formula & functional & remark & result \\
\hline
orthorhombic CsO(010)/cubic GaSb(111)A heterojunction & r2SCAN+rVV10 with HSE06 band edges & - & VBO (CsO relative to GaSb) -1.53 eV; CBO (CsO relative to GaSb) 1.08 eV \\
monoclinic LuNbO$_4$(110)/cubic CsH(100) heterojunction & r2SCAN+rVV10 with HSE06 band edges & - & VBO (LuNbO$_4$ relative to CsH) -1.52 eV; CBO (LuNbO$_4$ relative to CsH) 0.46 eV \\
tetragonal ZnGeAs$_2$(101)/tetragonal CuInSe$_2$(101) heterojunction, fit 2 & HSE06 & this method missed its lab check & VBO (ZnGeAs$_2$ relative to CuInSe$_2$) 0.05 eV; CBO (ZnGeAs$_2$ relative to CuInSe$_2$) 0.36 eV \\
trigonal Te(10$\bar{1}$0)/cubic InP(100) heterojunction & r2SCAN+rVV10 with HSE06 band edges & - & VBO (Te relative to InP) 1.29 eV; CBO (Te relative to InP) 0.32 eV \\
tetragonal YPO$_4$(100)/zircon-type HfSiO$_4$(100) heterojunction & r2SCAN+rVV10 with HSE06 band edges & - & VBO (YPO$_4$ relative to HfSiO$_4$) -0.238 eV; CBO (YPO$_4$ relative to HfSiO$_4$) 0.343 eV \\
trigonal MgI$_2$(0001)/orthorhombic CsS(101) heterojunction & r2SCAN+rVV10 with HSE06 band edges & - & VBO (MgI$_2$ relative to CsS) -3.10 eV; CBO (MgI$_2$ relative to CsS) -1.66 eV \\
F-43m InAs(110) on R3m GeTe(11-20) & r2SCAN+rVV10 with HSE06 band edges & - & VBO (InAs relative to GeTe) -0.640 eV; CBO (InAs relative to GeTe) -1.06 eV \\
Imma MgB7(011) on I41/amd YPO4(100) & r2SCAN+rVV10 with HSE06 band edges & - & VBO (MgB$_7$ relative to YPO$_4$) 3.63 eV; CBO (MgB$_7$ relative to YPO$_4$) -2.09 eV \\
tetragonal CuAlS$_2$(110)/pyrochlore Lu$_2$Sn$_2$O$_7$(110) heterojunction & r2SCAN+rVV10 with HSE06 band edges & - & VBO (CuAlS$_2$ relative to Lu$_2$Sn$_2$O$_7$) 2.50 eV; CBO (CuAlS$_2$ relative to Lu$_2$Sn$_2$O$_7$) 1.18 eV \\
rock-salt MgO(100)/cubic ScN(100) heterojunction & r2SCAN+rVV10 with HSE06 band edges & - & VBO (MgO relative to ScN) -2.27 eV; CBO (MgO relative to ScN) 3.50 eV \\
hexagonal MoSe$_2$(0001)/antifluorite Na$_2$O(111) heterojunction & r2SCAN+rVV10 with HSE06 band edges & - & VBO (MoSe$_2$ relative to Na$_2$O) -0.257 eV; CBO (MoSe$_2$ relative to Na$_2$O) -2.45 eV \\
Pnma YScO3(100) on Fm-3m NaCl(110) & r2SCAN+rVV10 with HSE06 band edges & - & VBO (YScO$_3$ relative to NaCl) 1.44 eV; CBO (YScO$_3$ relative to NaCl) 1.06 eV \\
cubic IrP$_3$(100)/kesterite Cu$_2$ZnSnS$_4$(001) heterojunction & r2SCAN+rVV10 with HSE06 band edges & - & VBO (IrP$_3$ relative to Cu$_2$ZnSnS$_4$) 1.03 eV; CBO (IrP$_3$ relative to Cu$_2$ZnSnS$_4$) 0.393 eV \\
hexagonal Al$_5$C$_3$N(0001)/cubic InAs(111)A heterojunction & r2SCAN+rVV10 with HSE06 band edges & - & VBO (Al$_5$C$_3$N relative to InAs) -0.76 eV; CBO (Al$_5$C$_3$N relative to InAs) 1.25 eV \\
cubic BaSe(100)/xenotime TbPO$_4$(110) heterojunction & r2SCAN+rVV10 with HSE06 band edges & 4f levels left out & VBO (BaSe relative to TbPO$_4$) 3.17 eV; CBO (BaSe relative to TbPO$_4$) -2.07 eV \\
tetragonal BaWO$_4$(001)/trigonal CaMg$_2$Sb$_2$(0001) heterojunction & r2SCAN+rVV10 with HSE06 band edges & - & VBO (BaWO$_4$ relative to CaMg$_2$Sb$_2$) -4.86 eV; CBO (BaWO$_4$ relative to CaMg$_2$Sb$_2$) 0.182 eV \\
cubic PbSe(111)/hexagonal MgTe(10$\bar{1}$0) heterojunction & r2SCAN+rVV10 with HSE06 band edges & - & VBO (PbSe relative to MgTe) 1.04 eV; CBO (PbSe relative to MgTe) -1.76 eV \\
trigonal MgCl$_2$(0001)/rutile CoF$_2$(100) heterojunction & r2SCAN+rVV10 with HSE06 band edges & - & VBO (MgCl$_2$ relative to CoF$_2$) -1.14 eV; CBO (MgCl$_2$ relative to CoF$_2$) 0.898 eV \\
P63/mmc Zr2N2S(0001) on I41/amd GdVO4(100) & r2SCAN+rVV10 with HSE06 band edges & 4f levels left out & VBO (Zr$_2$N$_2$S relative to GdVO$_4$) 3.02 eV; CBO (Zr$_2$N$_2$S relative to GdVO$_4$) -0.00458 eV \\
4H SiC(10-10) on Pmmm KAuO2(011) & r2SCAN+rVV10 with HSE06 band edges & - & VBO (SiC relative to KAuO$_2$) 0.94 eV; CBO (SiC relative to KAuO$_2$) 1.19 eV \\
Fm-3m BaTe(100) on P-4m2 CdZnTe2(100) [zincblende (110)] & r2SCAN+rVV10 with HSE06 band edges & - & VBO (BaTe relative to CdZnTe$_2$) -0.256 eV; CBO (BaTe relative to CdZnTe$_2$) 0.258 eV \\
I-42d CuAlS2(103) on C2/c Y2MoO6(110) & r2SCAN+rVV10 with HSE06 band edges & - & VBO (CuAlS$_2$ relative to Y$_2$MoO$_6$) 2.22 eV; CBO (CuAlS$_2$ relative to Y$_2$MoO$_6$) 2.02 eV \\
I4/mmm Ba4Sb2O(001) on P63/mmc WS2(0001) & r2SCAN+rVV10 with HSE06 band edges & - & VBO (Ba$_4$Sb$_2$O relative to WS$_2$) 0.86 eV; CBO (Ba$_4$Sb$_2$O relative to WS$_2$) 0.31 eV \\
cubic Mg$_2$Ge(111)/cubic BaO(100) heterojunction & r2SCAN+rVV10 with HSE06 band edges & - & VBO (Mg$_2$Ge relative to BaO) 3.06 eV; CBO (Mg$_2$Ge relative to BaO) 0.26 eV \\
Fm-3m CaF2(111) on P-3m1 CaZn2P2(0001) & r2SCAN+rVV10 with HSE06 band edges & - & VBO (CaF$_2$ relative to CaZn$_2$P$_2$) -5.69 eV; CBO (CaF$_2$ relative to CaZn$_2$P$_2$) 2.31 eV \\
trigonal Si$_3$N$_4$(10$\bar{1}$0)/perovskite CaSnO$_3$(100) heterojunction, fit 2 & r2SCAN+rVV10 with HSE06 band edges & - & VBO (Si$_3$N$_4$ relative to CaSnO$_3$) 2.50 eV; CBO (Si$_3$N$_4$ relative to CaSnO$_3$) 4.44 eV \\
monoclinic TiS$_3$(001)/cuprite Cu$_2$O(110) heterojunction & r2SCAN+rVV10 with HSE06 band edges & - & VBO (TiS$_3$ relative to Cu$_2$O) -0.0222 eV; CBO (TiS$_3$ relative to Cu$_2$O) -0.888 eV \\
Cmcm TlI(111) on P4mm BaTiO3(110) & r2SCAN+rVV10 with HSE06 band edges & - & VBO (TlI relative to BaTiO$_3$) 1.44 eV \\
Fddd Sc2S3(001) on Fd-3m Si(110) & r2SCAN+rVV10 with HSE06 band edges & - & VBO (Sc$_2$S$_3$ relative to Si) -1.63 eV; CBO (Sc$_2$S$_3$ relative to Si) -0.813 eV \\
monoclinic SrAl$_4$O$_7$(100)/grossite CaAl$_4$O$_7$(100) heterojunction & r2SCAN+rVV10 with HSE06 band edges & - & VBO (SrAl$_4$O$_7$ relative to CaAl$_4$O$_7$) 0.240 eV; CBO (SrAl$_4$O$_7$ relative to CaAl$_4$O$_7$) -0.0478 eV \\
tetragonal CuInSe$_2$(101)/hexagonal AlN(11$\bar{2}$0) heterojunction & r2SCAN+rVV10 with HSE06 band edges & - & VBO (CuInSe$_2$ relative to AlN) 1.93 eV; CBO (CuInSe$_2$ relative to AlN) -2.98 eV \\
tetragonal AgInS$_2$(110)/tetragonal CuInSe$_2$(110) heterojunction, fit 2 & r2SCAN+rVV10 with HSE06 band edges & - & VBO (AgInS$_2$ relative to CuInSe$_2$) -0.612 eV; CBO (AgInS$_2$ relative to CuInSe$_2$) 0.100 eV \\